When Co3Rb2S4 (Ibam, no. 72) is calculated with r²SCAN and HSE06, the static dielectric constant is 8.6.
When O9Rb4Re2 (P1, no. 1) is calculated with r²SCAN0, the static dielectric constant is 6.1.
We ran r²SCAN and HSE06 on alpha-copper dinitrate and found that its static dielectric constant is 4.3.
We ran DFT-PBEsol on RbNa2H3 (Immm) and found that its static dielectric constant is 9.3.
In the lab, Bi12SiO20 (I23) shows a static permittivity of 56. When sillenite-type bismuth silicon oxide is calculated with DFT-r2SCAN, the static dielectric constant is 41.7.
When Zr2N2S (P63/mmc) is calculated with DFT-r2SCAN, the static dielectric constant is 21.7.
We ran DFT-PBEsol on CsRbTeF6 (P3) (+1% biaxial strain in the (0001) plane) and found that its static dielectric constant is 9.8.
We ran r²SCAN and r²SCAN+rVV10 on As4Ba4Sn (P4_2/nmc, no. 137) and found that its static dielectric constant is 19.3.
We ran DFT-PBEsol on Li2BiSbSe4 (P2/m) (remark: doubtful) and found that its static dielectric constant is 110.8.
When irarsite (AsIrS) (P2_13, no. 198) is calculated with DFT-r2SCAN, the static dielectric constant is 16.9.
When Ge2P2S6 (Pc, no. 7) is calculated with r²SCAN and r²SCAN+rVV10, the static dielectric constant is 13.4.
We ran DFT-r2SCAN on Be2SeTe (I-42d, no. 122) (biaxially strained by +2.25% in the (100) plane) and found that its static dielectric constant is 8.2.
We ran r²SCAN+U on Ni3O7Zn (R-3, no. 148) and found that its static dielectric constant is 12.0.
When Cu2CoSiS4 (I-42m) is calculated with r²SCAN and PBEsol+U, the static dielectric constant is 12.1.
When BaAu2GeSe3S (P1) is calculated with r²SCAN and r²SCAN+rVV10, the static dielectric constant is 12.7.
When CuAlCl4 (cuprous tetrachloroaluminate) (C2, no. 5) is calculated with r²SCAN+D3(BJ), the static dielectric constant is 4.4.
As measured, unstrained AlP (zincblende, F-43m) has a static permittivity of 9.8. We ran r²SCAN+D3(BJ)-ATM on zinc-blende AlP (F-43m) (+2.4% uniaxial strain along [111]) and found that its static dielectric constant is 9.5.
We ran DFT-r2SCAN on MgCrO4 (magnesium chromate(VI)) (C2/m, no. 12) and found that its static dielectric constant is 7.4.
When KScTe2 (P-3m1) is calculated with DFT-PBEsol (remark: doubtful), the static dielectric constant is 16.9.
When Tl2BeF4 (thallium tetrafluoroberyllate) (Pnma, no. 62) is calculated with DFT-r2SCAN, the static dielectric constant is 23.6.
We ran DFT-r2SCAN on Sr3GaRhO6 (R-3c) and found that its static dielectric constant is 13.4.
When Ag5AuF4 (Cm, no. 8) is calculated with DFT-r2SCAN, the static dielectric constant is 10.9.
When BeCl4Li2 (Pnma, no. 62) is calculated with DFT-r2SCAN, the static dielectric constant is 7.6.
When NbP2S6 (P1, no. 1) is calculated with r²SCAN+rVV10 and HSE06, the static dielectric constant is 12.7.